Simulation summary

SrAu₂S₂ (I4₁/amd, No. 141), vacant sulfur site by r2SCAN+rVV10 with HSE06 band edges -> double donor level (+2/+1) above E_v 0.09 eV, double donor level (+2/+1) below E_c 2.34 eV, donor level (+1/0) above E_v 0.20 eV, donor level (+1/0) below E_c 2.23 eV, transition level (0/−2) above E_v 2.02 eV, transition level (0/−2) below E_c 0.41 eV
ordered Hf₀.₅Ti₀.₅Ru (P4/mmm, No. 123) by DFT (r2SCAN) -> total magnetic moment per atom 0.00 μB/atom
K₂CrSiO₅ (Pmmn, No. 59) by PBE+U -> calculated lowest unoccupied minus highest occupied band energy on the Brillouin-zone sampling grid (can exceed the band gap, 0 if smaller than 0.1 eV) 1.19 eV
Y2InGa3 (Fmmm) by DFT (r2SCAN) -> optical reflectivity R at 450 nm 45 %, optical reflectivity R at 550 nm 48 %, optical reflectivity R at 633 nm 49 %, optical reflectivity R at 650 nm 50 %